Simulation summary

RbCo2SbCl8 (space group R-3, rhombohedral) | r²SCAN+U+rVV10 | DOS effective mass md* of the conduction band: 17 m0 | electron effective density of states (Nc) at 300 K: 1.7e+21 per cm³ | energy difference from the first conduction band to the next with the same spin: 0.18 eV | effective mass (holes): 7.9 m0 | hole DOS effective mass: 11 m0 | valence-band effective DOS at 300 K: 9.1e+20 per cm³
Mn23FeO32 (manganese iron oxide) (space group P-1, triclinic) | r²SCAN+U | DOS effective mass md* of the conduction band: 2.1 m0 | electron effective density of states (Nc) at 300 K: 7.9e+19 per cm³ | energy difference from the first conduction band to the next with the same spin: 0.09 eV | energy offset to the CBM of the other spin channel: 0.03 eV | effective mass (holes): 3.8 m0 | hole DOS effective mass: 3.0 m0